At the HSE06 level, Zr migration by the interstitial mechanism in SiGe (ordered zinc-blende, charge 0, unpaired electrons: 2) shows a migration energy barrier for 3D percolation of 2.16 eV.
At the r2SCAN level, SrLa2PtO6 (space group P21/c) shows an n-type DOS effective mass of 4.2 m_0, an electron effective density of states (Nc) at 300 K of 2.1e+20 per cm³, an energy distance from the lowest conduction band to the next of 0.00 eV, an effective hole mass of 3.2 m_0, a mh* (DOS) of 4.5 m_0 and a hole effective density of states (Nv) at 300 K of 2.4e+20 per cm³.
At the r2SCAN+U level, sigma-Ni2P2O7 (space group P21/c) shows an energy above the ground-state hull of 0.0 meV per atom and a crystallographic density Dx of 4.23 g/cm3. In experiments on Ni2P2O7 (β, C2/m), the density is 4.1698 g/cm³ (single crystal, 853 K, X-ray density, high-temperature Weissenberg X-ray).
At the HSE06 level, BaK2O5Os (space group Immm) shows a calculated electronic band gap of 1.27 eV.
According to r2SCAN+rVV10, the LaAlO3(01-12) [R-3c]/SrCO3(101) [Pnma] interface has a closest atomic contact across the interface of 2.29 Å.
According to r2SCAN, Hf2Nb3Si4 (space group P2_1/c) has a 46 component of the elastic stiffness tensor in Voigt notation of -1.8 GPa.
According to r2SCAN, Au8CaLa2 (space group C2/m) has a 46 component of the elastic stiffness tensor in Voigt notation of 6.2 GPa.
At the r2SCAN+rVV10 with HSE06 band edges level, Sb-site C in AlGaSb2 (space group R3m) (site 3a at 0 0 0.12, in the growth that favours it most) shows a formation energy at the VBM for charge state 0 of 2.10 eV and a formation energy at the VBM for charge state -1 of 2.13 eV.
According to revTPSS, Pb6Se5Te (space group C2/m) (remark: doubtful: it includes the strain energy of another functional's geometry) has an E_form of -0.54 eV per atom.
At the optPBE-vdW level, a neutral vacancy on the Rh sublattice (13-fold site) in Rh3Sc2Y (space group P4/mmm) (24-atom cell) shows a DOS within ~0.4 eV of EF of 0.546 states/eV per atom.
At the r2SCAN level, Ge2NbO6 (space group P2_1/c) shows a volume of 10.1 A^3/atom.
According to r2SCAN, beta-NbO5P (space group Pnma) has an E_form of -2.69 eV per atom.
According to r2SCAN, trigonal C5V6 has a crystallographic density Dx of 5.69 g/cm3, a decomposition energy ΔEd (compound minus competing phases) of -25 meV per atom, a cohesive energy per atom of 6.67 eV per atom and a total density of states (TDOS) at EF of 0.51 per eV per atom.
At the r2SCAN level, Ag2GeS2Se2Sr (space group C2) shows a modulus of the sulfur nuclear quadrupole coupling e²Qq/h of 21.4 MHz and a highest S NQR frequency of 11.2 MHz.
According to r2SCAN, LaNiZn (space group C2/m) has a La 5d partial density of states at the Fermi level per eV per La atom of 0.91, a La 4f partial density of states at the Fermi level per eV per La atom of 0.12, a Ni 3d partial density of states at the Fermi level per eV per Ni atom of 0.39 and a Zn 3d partial density of states at the Fermi level per eV per Zn atom of 0.011.
According to r2SCAN, As2Rh4Sr (space group P4_2/mnm) has a volume of 16.8 A^3/atom.